DFT results

Task: estimate the DFT-PBEsol result for Sr4SSe3 (P4/mmm).
Answer: Cp (300 K) 196.72 J/(mol K), entropy (298.15 K) 312.72 J/(mol K), n$_{avg}$ (long-wavelength limit, mean over directions) 2.298 and extraordinary minus ordinary refractive index -0.005